Simulation summary

In2AlPAs2 [Imm2, no. 44]; PBEsol+D3(BJ); unit cell volume 301.1 Å³; number of atoms in the cell 12
Hf3Zr3Mo4N6S8Br4F2 [P3, no. 143]; r²SCAN; conventional cell volume 576.9 Å³; number of atoms in the cell 30
Ca2FeAlO5 [Pnma]; r2SCAN+U; volume of the conventional unit cell (36 atoms) 419.0 Å³; volume per atom 11.64 Å³
W3MoS8 [P-6m2]; SevenNet-0+D3(BJ) (machine-learned potential); cell volume 207.1 Å³; number of atoms in the cell 12; volume per atom 17.26 Å³
SrCaScAgTe4 [P2/m]; optB88-vdW; volume of the unit cell (Z = 1) 246.2 Å³
CaRhSn2 [Cmcm]; PBE; volume of the unit cell (16 atoms) 364.6 Å³
Co5CuSn6 [P-3m1]; LDA; volume of the unit cell (12 atoms) 195.4 Å³
FeTi2Si2 [P4/mbm, no. 127]; r2SCAN+rVV10; unit cell volume 139.1 Å³; number of formula units Z 2; volume per atom 13.91 Å³
Cs2SiP2 [Ibam, no. 72]; r²SCAN; cell volume V 668.7 Å³; number of formula units Z 4; volume per atom 33.43 Å³
ZrTiO4 [Pc, no. 7]; MACE-MPA-0 (machine-learned potential); unit cell volume 136.5 Å³; number of atoms in the cell 12
Sn3S5Te [P3m1, no. 156]; vdW-DF3-opt1; unit cell volume 215.2 Å³; number of atoms in the cell 9; volume per atom 23.91 Å³
BiMg4Ga7Sn4N16 [I-4, no. 82]; r2SCANh; volume of the conventional unit cell (Z = 2) 832.0 Å³; volume per atom 13.00 Å³
BaLa2Ag [P4mm]; PBEsol; unit cell volume 135.9 Å³; number of formula units Z 1
Pd2AgCu3 [I4/mmm, no. 139]; HSE06; unit-cell volume 333.2 Å³; number of atoms in the cell 24
BaMg2InGa [I4mm, no. 107]; HSE06; conventional cell volume (10 atoms) 280.7 Å³
CsTl2GaF6 [P21/c, no. 14]; HSE06; unit-cell volume (Z = 2) 406.0 Å³